Calculations on a (0 1 0)-oriented monoclinic Cu₂Ca₂Si surface (C2/c) with r2SCAN yield a surface energy σ of 0.91 J/m2. With r²SCAN+rVV10, we obtain for a (0 0 1)-oriented orthorhombic InAsSe surface (Pnma) (top layer Se, then In) a surface energy σ of 0.19 J/m2. With r2SCAN, we obtain for a (1 0 2)-oriented tetragonal Ga₂CuAgSe₄ surface (I4̄) a surface energy σ of 0.41 J/m2. With r2SCAN, we obtain for a (0 1 3)-oriented orthorhombic TaAgCs₂Se₄ surface (Fddd) a surface energy σ of 0.17 J/m2. With r²SCAN+rVV10, we obtain for a (4 0 1)-oriented orthorhombic In₂Ag₃TlS₆ surface (C222) a surface energy σ of 0.55 J/m2. With vdW-DF, we obtain for the (11-20) surface of RhCoCu2Al6 (P3m1) (6.1 Å film) (remark: doubtful: it includes the strain energy of another functional's geometry) a surface energy σ of 1.40 J/m2. With r2SCAN, we obtain for a (0 1 0)-oriented orthorhombic ZnCu₂SiTe₂S₂ surface (Fmm2) a surface energy σ of 0.46 J/m2. With r2SCAN, we obtain for a (101̄0)-oriented hexagonal Be₁₃Pd₂Li₃ surface (P6̄m2) a surface energy σ of 1.81 J/m2.